DFT results

According to HSE06, monoclinic ordered Sc3SiTe0.5Se1.5 (space group C2/m, no. 12) has a computed bandgap energy of 0.00 eV.
According to HSE06, the (010) surface of BaYCuSe3 (space group P21/m) (8.2 Å film) has a computed bandgap energy of 2.62 eV.
At the MN15-L level, tetragonal Al2NbPt (space group P4/mmm, no. 123) (uniaxially strained by +0.75% along [001]) shows a computed bandgap energy of 0.00 eV.
According to HSE06, MoNi2Rh6 (space group C2/m) has a computed bandgap energy of 0.00 eV.